Calculated properties

1. cubic VCrRh6 (space group Fm-3m, cubic), double counting: fixed, kelvin: 600: PBEsol+DMFT at 600 K with a fixed double counting, paramagnetic paramagnet's gap by DMFT 0.0 eV, mass enhancement by DMFT 2.2, electronic heat capacity coefficient γ by DMFT, per formula unit 47.5 mJ/(mol K²), lasting local moment by DMFT 1.9 μB, instantaneous local moment by DMFT 2.76 μB
2. tetragonal Ag2BrCl (space group P4/mmm, tetragonal): r2SCAN+rVV10 density 6.18 g/cm³, energy above competing phases 7 meV/atom, cohesive energy 2.83 eV/atom
3. rutile tin dioxide (space group P42/mnm, tetragonal), P = 6 GPa: vdW-DF-cx mean electron mass 0.15 m_e; vs measured: SnO2 (P42/mnm) at ambient pressure: electron mass 0.3 m_e (density-of-states)
4. cubic La4PSe3 (space group Pm-3m, cubic): DFT-PBEsol (remark: doubtful) energy of mixing from LaSe and LaP in the Fm-3m structure -35.82 meV/atom
5. rhombohedral Mg2Br3Cl (space group R-3m, rhombohedral), spin polarization neglected: r2SCAN+rVV10 energy of formation -1.8 eV/atom
6. rhombohedral rubidium chlorate (RbClO3) (space group R3m, rhombohedral): DFT-r2SCAN density 3.24 g/cm³, energy above competing phases 97 meV/atom, cohesive energy 2.92 eV/atom; vs measured: density 3.19 g/cm³ (given as specific gravity)
7. triclinic Na3Fe6O10 (space group P1, triclinic): r2SCAN+U volume 11 Å³/atom
8. tetragonal HgIn2SiTe4 (space group I-42m, tetragonal): DFT-HSE06 computed least direct gap 0.39 eV, density 6.36 g/cm³, energy above competing phases 177 meV/atom
9. orthorhombic Sc2RhPtGe2 (space group Pnma, orthorhombic): DFT-r2SCAN energy of formation -1.0 eV/atom
10. triclinic K2MgMo2O8·2H2O (space group P-1, triclinic): r2SCAN+rVV10 density 3.13 g/cm³, energy above competing phases -15 meV/atom, cohesive energy 4.82 eV/atom; vs measured: density 3.037 g/cm³ (triclinic, X-ray density, X-ray powder diffraction)
11. tetragonal MgZn3Te4 (space group I-42m, tetragonal), uniaxially strained by +0.8% along [110]: PET-MAD-S 1.6 (machine-learned potential) energy relative to the unstrained cell 0.335 meV/atom, uniaxial stress, positive in tension 0.440 GPa
12. Cr2MnSi6 (space group Fmmm): DFT-r2SCAN density 5.22 g/cm³, energy above competing phases 31 meV/atom, cohesive energy 4.47 eV/atom, states at Fermi level 0.15 per eV per atom